Computed values

According to r²SCAN, MgB2C2 (I4/mcm, tetragonal) has a unit cell volume (Z = 4) of 181.7 Å³ and a volume per atom of 9.085 Å³.
According to HSE, the holmium scandium oxide Ho3ScO6 (Ia-3, cubic) has a unit cell volume (80 atoms) of 1110 Å³.
At the r²SCAN level, La2S2HF (P-6m2, hexagonal) shows a unit cell volume (6 atoms) of 113.8 Å³ and a volume per atom of 18.96 Å³.
At the r²SCAN level, GeSi2 (P2/m, monoclinic) shows a unit cell volume (Z = 4) of 251.3 Å³ and a volume per atom of 20.94 Å³.
According to rigid-ion Morse (force field), ilmenite-type MgSnO3 (R-3) has a unit cell volume (hexagonal axes) of 343.6 Å³, a number of formula units Z of 6 and a volume per atom of 11.45 Å³.
According to LDA, LaNi2Al3 (P6/mmm) has a unit cell volume (6 atoms) of 96.51 Å³.
According to PET-MAD-S 1.6 (machine-learned potential), indium (In) (I4/mmm, tetragonal) has a unit cell volume of 52.03 Å³ and a number of atoms in the cell of 2.
According to r²SCAN, intermetallic FePd3 (R-3m, rhombohedral) has a unit cell volume (hexagonal axes, Z = 3) of 172.7 Å³ and a volume per atom of 14.39 Å³.